DFT results

Task: estimate the PBEsol+DMFT result for Ni4Zr3Ge4 in Immm (-2.4% (001) biaxial strain).
Answer: Sommerfeld coefficient 13.46 mJ/(mol K²)

Q: What does r²SCAN+rVV10 give for In2ZnTe3S in P1?
A: The vibrational entropy S_vib at T = 50 K is 53.2 J/(mol K), the vibrational entropy S_vib at T = 100 K is 124.6 J/(mol K), the vibrational entropy S_vib at T = 200 K is 225.4 J/(mol K), the vibrational entropy S_vib at T = 298 K is 290.5 J/(mol K), the vibrational entropy S_vib at T = 600 K is 410.2 J/(mol K) and the vibrational entropy S_vib at T = 1000 K is 498.4 J/(mol K).

Q: What does r²SCAN+rVV10, harmonic, at constant volume give for AgTmTe2 in P-3m1?
A: The C_v (r2SCAN, harmonic, T = 298 K) is 98.0 J/(mol K).

Q: What does PBEsol+DMFT give for TiY2CaP4 in P2/m?
A: The Sommerfeld coefficient is 3.168 mJ/(mol K²).

Q: What does r2SCAN meta-GGA give for NiSn:Co,Al (1 Co_Ni per 10 Ni sites, 5 Al_Sn per 10 Sn sites) (remark: it fails the test of stability)?
A: The excess volume relative to the pure elements is -6.75 %, the ΔH_f is -0.231 eV/atom and the energy above competing phases is 0.23 eV/atom.

Q: What does r2SCAN meta-GGA give for GaAuCaSr in Amm2?
A: The convex hull distance ΔE_hull is 81 meV per atom, the cohesion energy is 3.15 eV/atom, the density of states at the Fermi energy is 0.81 per eV per atom, the unenhanced Sommerfeld coefficient γ is 7.64 mJ/(mol K²), the density ρ is 5.82 g/cm3 and the ΔH_f (incl. SOC) is -0.626 eV/atom.

Task: estimate the r2SCAN meta-GGA result for Ag2SbAsSe4 in Imma.
Answer: convex hull distance ΔE_hull 61 meV per atom, cohesion energy 2.79 eV/atom, density of states at the Fermi energy 0.08 per eV per atom, unenhanced Sommerfeld coefficient γ 1.60 mJ/(mol K²), density ρ 6.67 g/cm3 and ΔH_f (incl. SOC) -0.131 eV/atom

Q: What does PBEsol+DMFT give for TiHf3P4 in P-6m2 (ordered, space group P-6m2, 0% unlike pairs)?
A: The Sommerfeld coefficient is 5.968 mJ/(mol K²).

Task: estimate the r²SCAN+rVV10 result for Bi6InMg7 in R3.
Answer: convex hull distance ΔE_hull 102 meV per atom, cohesion energy 2.35 eV/atom, density of states at the Fermi energy 0.34 per eV per atom, unenhanced Sommerfeld coefficient γ 11.2 mJ/(mol K²), density ρ 6.08 g/cm3 and ΔH_f (incl. SOC) -0.177 eV/atom

Task: estimate the r2SCAN meta-GGA result for CoMg4La in Pmma.
Answer: convex hull distance ΔE_hull 100 meV per atom, cohesion energy 2.59 eV/atom, density of states at the Fermi energy 0.46 per eV per atom, unenhanced Sommerfeld coefficient γ 6.42 mJ/(mol K²) and density ρ 3.60 g/cm3

Q: What does r²SCAN+rVV10 give for U2CrTl2S6 in C2/m?
A: The convex hull distance ΔE_hull is 99 meV per atom, the cohesion energy is 4.76 eV/atom, the density of states at the Fermi energy is 0.26 per eV per atom, the unenhanced Sommerfeld coefficient γ is 6.6 mJ/(mol K²), the density ρ is 6.47 g/cm3 and the ΔH_f (incl. SOC) is -1.185 eV/atom.

Q: What does r2SCAN meta-GGA give for AlZnCuNi in F-43m?
A: The convex hull distance ΔE_hull is 67 meV per atom, the cohesion energy is 3.73 eV/atom, the density of states at the Fermi energy is 0.32 per eV per atom, the unenhanced Sommerfeld coefficient γ is 3.00 mJ/(mol K²) and the density ρ is 7.35 g/cm3.